Computed values

r2SCAN gives AlRuO4 [#109] a cell volume V of 234.7 Å³, a number of formula units Z of 4 and a volume per atom of 9.780 Å³.
r2SCAN+rVV10 gives ZrNi2Si2 [I4/mmm] a cell volume V of 134.8 Å³ and a number of formula units Z of 2.
PBEsol gives half-Heusler ErNiSb [#216] a cell volume V of 245.0 Å³ and a number of atoms in the cell of 12.
r2SCAN predicts that EuRu2Sb2 [#139] has a cell volume V (Z = 2) of 220.4 Å³.
r2SCAN predicts that CrB-type ScSi [#63] has a cell volume V of 144.6 Å³, a number of atoms in the cell of 8 and a volume per atom of 18.07 Å³.
SevenNet-l3i5 (machine-learned potential) gives FePtNi2 [#187] a cell volume V (4 atoms) of 50.36 Å³.
r2SCAN+rVV10 gives C18H16Cl2N2O10 [#2] a cell volume V (Z = 1) of 475.2 Å³.
optB86b-vdW predicts that ScAlCO [#186] has a cell volume V of 92.96 Å³ and a number of formula units Z of 2.